Simulation summary

Within r²SCAN + spin-orbit coupling, H$_{6}$InRb$_{3}$ (Cmc2$_{1}$, no. 36) is found to have a valence-band spin splitting Δ$_{v}$ of 0.00 meV and a conduction band spin-splitting energy of 0.00 meV.
Within DFT-PBEsol, CoFeIr$_{4}$Mo$_{2}$ (Pmmm, no. 47) (1/1 SL) is found to have a density of electronic states g(E) within roughly 0.4 eV on either side of the Fermi level of 0.868 states/eV per atom, a G$_{H}$ of 205.5 GPa, an aggregate Young's modulus Y (VRH) of 513.7 GPa, a Poisson's ratio (Voigt–Reuss–Hill average) of 0.250, a polycrystalline longitudinal sound velocity of 6.063 km s⁻¹ and a polycrystalline transverse sound velocity of 3.501 km s⁻¹.
Within DFT-HSE06, the (010) face of BiCa$_{4}$NTe (Cmcm, no. 63) (2 Ca termination above BiTe, from the bulk band edges) is found to have a CBM depth below vacuum of 2.56 eV.
Within r²SCAN+rVV10, the (010) face of AgInSe$_{3}$Zn (Cm, no. 8) is found to have a specific surface energy of 0.46 J m-2.